First-principles data

formula, symmetry, method, result
LiGaSi, F-43m, r2SCAN+rVV10, cell volume V (Z = 4) 199.6 Å³
tetragonal Tl6SI4, P4/mnc, rVV10, unit-cell volume 831.4 Å³; number of atoms in the cell 22
rhombohedral Ag3NbSeTe3, R3m, r2SCAN meta-GGA, unit cell volume (hexagonal axes) 773.8 Å³; number of atoms in the cell 24
WFe3, Pm-3m, MACE-MPA-0 (machine-learned potential), unit-cell volume 46.48 Å³; number of atoms in the cell 4
Ag4GeCS6, Cm, r2SCAN meta-GGA, cell volume V (Z = 2) 540.0 Å³
triclinic C16H24N6O8, P-1, r2SCAN+rVV10, volume of the conventional unit cell 449.8 Å³; number of atoms in the cell 54
triclinic Hf5ZrSe8, P1, DFT (PBEsol), volume of the unit cell 297.6 Å³; number of formula units Z 1; volume per atom 21.26 Å³
AgAu3, P-3m1, DFT-LDA, cell volume V 65.71 Å³; number of formula units Z 1
tetragonal perovskite PbTiO3, -, DFT-LDA, cell volume (5 atoms) 60.61 Å³
monoclinic CoCu, C2/m, DFT (PBE), cell volume V 183.3 Å³; number of atoms in the cell 16
rhombohedral KNa2LaI6, R3, DFT-LDA, "cell volume (hexagonal axes, Z = 3) 1175 Å³"
cubic Y6LuGaO, F-43m, SevenNet-0 (machine-learned potential), conventional cell volume 987.3 Å³; number of atoms in the cell 36
orthorhombic ordered In0.5Ga0.5N, Pmc21, DFT (PBEsol), cell volume 106.4 Å³; number of atoms in the cell 8
orthorhombic MoZr2TiN4, Cmmm, HSE06 hybrid DFT, unit cell volume 172.4 Å³; number of atoms in the cell 16; volume per atom 10.78 Å³
orthorhombic Ti3V3Sb2, Pmm2, r2SCAN meta-GGA, unit cell volume (8 atoms) 132.2 Å³
rhombohedral Ag3Zn, R-3m, DFT (PBEsol), volume of the unit cell (hexagonal axes) 192.6 Å³; number of atoms in the cell 12
tetragonal Ta2NbW3, P4/mmm, PET-OMat-S (machine-learned potential), cell volume (Z = 1) 102.6 Å³
cubic Mg6HfO8, Fm-3m, r2SCAN meta-GGA, unit-cell volume (60 atoms) 628.0 Å³
triclinic ordered Ga0.2Al0.8As0.2Sb0.8, P1, PET-OMat-S+D3(BJ) (machine-learned potential), volume of the conventional unit cell 276.8 Å³; number of atoms in the cell 10; volume per atom 27.68 Å³
orthorhombic RuSeTe, Pmn21, DFT (PBE), unit cell volume 126.2 Å³; number of formula units Z 2
hexagonal RbZnSb, P-6m2, HSE06 hybrid DFT, cell volume 103.1 Å³; number of atoms in the cell 3; volume per atom 34.36 Å³
orthorhombic LuNiSi3, Cmmm, r2SCAN+D3, cell volume V 307.4 Å³; number of atoms in the cell 20
Cs2TlBiS3, Pnma, r2SCAN+rVV10, cell volume 1029 Å³; number of atoms in the cell 28
CsPd2AuTe4, Cmmm, DFT (PBE), unit cell volume (16 atoms) 633.4 Å³; volume per atom 39.59 Å³
La2I3Cl3, P-6, r2SCAN+rVV10, unit-cell volume (8 atoms) 253.8 Å³; volume per atom 31.73 Å³
monoclinic NiInHfTe3, P21/m, r2SCAN+rVV10, unit cell volume 323.6 Å³; number of atoms in the cell 12; volume per atom 26.97 Å³
tetragonal BaFeRhP2, I-4m2, HSE06 hybrid DFT, volume of the conventional unit cell 185.9 Å³; number of formula units Z 2
rhombohedral Ga3AlO6, R-3, MACE-MPA-0 (machine-learned potential), cell volume V (hexagonal axes) 578.6 Å³; number of formula units Z 6; volume per atom 9.643 Å³
white tin (Sn), -, HSE06 hybrid DFT, cell volume (4 atoms) 109.3 Å³
tetrataenite (NiFe), -, DFT-LDA, volume of the unit cell (Z = 1) 20.97 Å³; volume per atom 10.49 Å³
hexagonal CuIn, P63/mmc, r2SCAN meta-GGA, volume of the unit cell 74.38 Å³; number of formula units Z 2
orthorhombic PdAu, Imm2, r2SCAN meta-GGA, unit cell volume (16 atoms) 259.6 Å³